- C2 Fe4 Ga1 Zn1 in P-6m2: r²SCAN absorptive part ε_2 of the interband dielectric function averaged from 800 to 2500 nm 26
- Pt4 Se8 Ta1 Te2 in P3m1: rVV10 c33 38.22 GPa, c44 19.85 GPa, Poisson's ratio (Voigt–Reuss–Hill average) 0.270